First-principles data

AgCrSe4Ti [#46]; r2SCAN; largest spin moment within a sphere: 2.94 μB; best other order less best altermagnet: -40 meV per magnetic atom
Ir9LaSc2 [#166]; r2SCAN; unscreened plasma energy of free electrons: 3.20 eV; least unscreened plasma energy over polarisations: 3.12 eV; plasmonic quality −ε1/ε2 at 633 nm: 0.23; sunlight absorbed by an opaque piece: 33 %; daylight through a 10 nm film: 13 %; width of hyperbolic range: 0.00 eV
IN2Sr2 [#15]; r2SCAN; volume: 23.4 Å³ per atom
CaPt2Zn4 [P42/mnm]; r2SCAN; nearest neighbours (Pt–Zn): 2.57 Å; nearest neighbours (Ca–Pt): 2.96 Å
amorphous AlTaO4/Si3Ge; r²SCAN with hybrid band edges (remark: a learned potential made the glass; this method failed its lab check); electron barrier: 1.028 eV; hole barrier: 4.418 eV
MgGe3P2 [I-4m2], (100) surface; r2SCAN; work function: 4.82 eV
AuBa2P [#160]; PBEsol; elastic constant C33: 46.09 GPa; elastic constant C44: 16.91 GPa; Poisson's ratio (Hill average): 0.296; longitudinal speed of sound in a polycrystal: 2.811 km/s; transverse speed of sound in a polycrystal: 1.514 km/s; elastic Debye temperature: 154.1 K
GePbS6Se2Zr2 [#8], +0.5% isotropic strain within the (100) plane; r²SCAN+D3(BJ); lowest optical phonon at the zone centre (negative if imaginary): 30.60 cm⁻¹
Cu2Pd6Si [#136]; r2SCAN; field gradient Vzz (Cu): 1.34 ×10²¹ V/m²; field gradient's asymmetry (Cu): 0.70; quadrupole coupling size (Cu): 7.10 MHz; highest NQR line (Cu): 3.83 MHz; field gradient Vzz (Si): 0.95 ×10²¹ V/m²; field gradient's asymmetry (Si): 0.74
AgPd6Zr [#123]; r2SCAN; mean Bader charge (Zr): 1.84 e; mean Bader charge (Pd): -0.33 e; mean Bader charge (Ag): 0.12 e
Al2Fe2Ir2TaTi [#115]; r2SCAN; electrons per atom (filled shells, Ir 5d): 8.0; band centre from the Fermi level (filled shells, Ir 5d): -3.89 eV; electrons per atom (filled shells, Al 3p): 2.5; band centre from the Fermi level (filled shells, Al 3p): -3.99 eV
F6FeMgNa [#150]; r²SCAN+U shifted to the HSE06 gap; onset of direct absorption at 1 per μm: 6.20 eV; calculated onset above band gap: 0.97 eV; onset of direct absorption at 10 per μm: 6.35 eV; direct absorption at 589 nm: 0.00 per μm; efficiency of an ideal solar cell 0.5 μm thick by direct absorption: 0.0 %
ScTaVO6 [P42nm]; r²SCAN+U shifted to the HSE06 gap; refractive index at long wavelengths: 2.25; electronic permittivity: 5.08; refractive index at 589 nm: 2.35; birefringence at long wavelengths: 0.025; birefringence at 589 nm: 0.013; Abbe number: 15
Zn2SnTe4 [P-42m], holes; r²SCAN with spin–orbit coupling (remark: The undoped crystal's own electrons and holes change the coefficient by 10 μV/K or more up to 10¹⁹ per cm³ at 300 K, up to 10²⁰ at 600 K and up to 10²⁰ at 900 K, and the second set's often at heavier doping and lower temperature too. Those values, of which some even have their sign reversed, hang on the gap, and on giving electrons and holes the same relaxation time. r2SCAN usually makes a gap too narrow. HSE06 gives these bands a gap of 0.19 eV); highest power factor over relaxation time (300 K): 5.8 ×10¹⁰ W/(m K² s); highest power factor over relaxation time (600 K): 23 ×10¹⁰ W/(m K² s); highest power factor over relaxation time (900 K): 43 ×10¹⁰ W/(m K² s)
Au2ClCsHRb3 [#6]; PBEsol; transverse speed of sound in a polycrystal: 1.113 km/s; elastic Debye temperature: 111.1 K
baddeleyite (zirconium(IV) oxide), complex formed by a C-for-O substitution and a Hf-for-Zr substitution; r2SCAN; transition level above valence band (+4/+3): 1.82 eV; transition level above valence band (+3/+1): 2.19 eV; transition level above valence band (+1/-2): 2.23 eV
Fm-3m LaN(100) on P21/c La2SiO5(10-1); r²SCAN+rVV10; work of separation: 0.77 J/m²; shortest distance across: 2.43 Å; interface dipole: -0.31 eV
GaBNP, sheet; PBEsol; lattice constant a: 3.234 Å; lattice constant b: 5.633 Å; height between the outermost atoms: 3.257 Å
CoFeAlO4 [P4122]; r2SCAN; mean spins with what they induce (Co): 2.86 μB; mean spins with what they induce (Fe): 4.85 μB
rutile GeO2 [P42/mnm], F on O's site, in the growth that favours it most; r²SCAN with HSE06 band edges; formation energy with Fermi level in mid gap: -0.30 eV
a-Ge19Sb27Se54; r²SCAN+rVV10 (remark: a learned potential made the glass); electronic dielectric constant: 11.2; static dielectric constant: 25.2
magnesium tetraborate [#63], T = 300 K; r2SCAN; lattice thermal conductivity (a): 32 W/(m K); lattice thermal conductivity (b): 34 W/(m K); lattice thermal conductivity (c): 44 W/(m K)
AlCu [#164], spin polarization neglected; r²SCAN+rVV10; density: 5.32 g/cm³; cohesive energy: 4.11 eV/atom; states at Fermi level: 0.191 per eV per atom; vs experiment: AlCu (η, C2/m): density = 5.31 g/cm³
F10Na4Sn3 [#15]; r2SCAN; electrons per atom (filled shells, Sn 5s): 1.6; band centre from the valence band top (filled shells, Sn 5s): -3.36 eV; electrons per atom (filled shells, Sn 5p): 1.0; band centre from the valence band top (filled shells, Sn 5p): -2.90 eV; electrons per atom (filled shells, F 2p): 5.7; band centre from the valence band top (filled shells, F 2p): -3.66 eV
MnNpTe4Tl2 [#10]; r²SCAN+rVV10; sizes of spin moments (with spin-orbit coupling, Mn): 4.47 μB; sizes of spin moments (with spin-orbit coupling, Np): 3.21 μB; net spin moment (with spin-orbit coupling): 7.90 μB per formula unit
Ga3NbTi5 [#193]; r2SCAN; field gradient Vzz (Nb): 2.51 ×10²¹ V/m²; field gradient's asymmetry (Nb): 0.00; quadrupole coupling size (Nb): 19.4 MHz; highest NQR line (Nb): 3.24 MHz; field gradient Vzz (Ga): 2.24 ×10²¹ V/m²; field gradient's asymmetry (Ga): 0.26
film of Fm-3m Al (111) on P6_3/mmc MoS2 (0001); r²SCAN+rVV10; shortest distance across: 2.80 Å; interface dipole: -0.671 eV
LiLuO2 [I41/amd]; AM05; calculated smallest direct gap: 4.048 eV
Cd5S4Se [#160]; HSE06 with spin–orbit coupling; undoped conductivity over relaxation time (900 K): 0.00018 ×10¹⁸ per Ω m s
GeS2Sn [#26]; r²SCAN and r²SCAN+rVV10; static dielectric constant: 25.9
Rb2KAs [P63/mmc], Si substituting for As, 1 in 8; SCAN+rVV10 (remark: doubtful: it includes the strain energy of another functional's geometry); substitution energy: 2.90 eV
La2O5Os [#87]; r²SCAN shifted to the HSE06 gap; calculated onset above band gap: 0.14 eV; onset of direct absorption at 10 per μm: 2.40 eV; direct absorption at 589 nm: 2.8 per μm; efficiency of an ideal solar cell 0.5 μm thick by direct absorption: 14.0 %